Simulation summary

At the DFT (r2SCAN) level, TiAg<sub>2</sub>CdS<sub>4</sub> (I-4) shows a lowest optical phonon at the zone centre (negative if imaginary) of 31.67 cm⁻¹.